Compound  Symmetry  Case  Theory  Mean phonon thermal conductivity at 300 K from ML-potential Boltzmann transport with mass substitution on one element [W/(m·K)]  Lattice thermal conductivity along the most conductive direction at 300 K from the Boltzmann transport equation (machine-learned potential, atomic mass of one element changed) [W/(m·K)]  Smallest principal value of the MLIP-based BTE lattice thermal conductivity tensor at 300 K with the mass of one element artificially altered [W/(m·K)]  κL,max/κL,min at 300 K with the mass of one element altered (MLIP, BTE)  MLIP-BTE mean phonon thermal conductivity κph at 300 K with no isotopic disorder and the atomic mass of one element replaced [W/(m·K)]  Average fractional linewidth Γ/ω at T = 300 K from the ML-potential phonon BTE with a fictitious mass for one atomic species [%]
Zn2TiO4  Fd-3m  temperature: 300, mass of: Zn, mass: 50.9  Boltzmann equation in PET-MAD, on a structure that the potential relaxed and DFT didn't, with Zn's mass set to 50.9  10.00  10.00  10.00  1.00  10.10  3.24